DFT results

Within r2SCAN+rVV10, La2SbTe (R-3m) is found to have a density of 6.38 g/cm³, an energy above competing phases of -5 meV/atom, a cohesive energy of 5.16 eV/atom and a states at Fermi level of 0.45 per eV per atom.
Ag₂HgSiTe₄ (I-4) was studied in r²SCAN, where its density equals 6.26 g/cm³, its energy above competing phases equals -4 meV/atom and its cohesive energy equals 2.63 eV/atom.
Within r²SCAN, Ti₃Ru (Immm) is found to have a density of 6.48 g/cm³, an energy above competing phases of 4 meV/atom, a cohesive energy of 5.52 eV/atom and a states at Fermi level of 1.02 per eV per atom.
non-crystalline zinc silicon indium tungsten oxide (Zn₀.₅₅Si₀.₁₉In₀.₁₇W₀.₀₉O₁.₄₅₅) was studied in r2SCAN+rVV10 (remark: a learned potential made the glass), where its density equals 5.460 g/cm³, its Young's modulus equals 80.176 GPa, its mean coordination of the cations equals 4.607, its mean bond length equals 1.954 Å and its formation energy equals -2.034 eV/atom.